Simulation summary

crystal & symmetry & theory & result \\
\hline
LiSr₃BiO₆ & C2/c, monoclinic & r2SCAN shifted to the HSE06 gap & refractive index (589 nm, 39° from c) 1.94; index of refraction at 43° to the a-axis for a wavelength of 589 nm 1.94; nb(589 nm) 1.95 \\
HgNiPaSe3 & P-1 & r2SCAN+rVV10 shifted to the HSE06 gap & refractive index n at 19° from [010] (λ = 589 nm) 2.77; refractive index (589 nm, 32° from c) 2.91; index of refraction at 36° to the a-axis for a wavelength of 589 nm 3.35 \\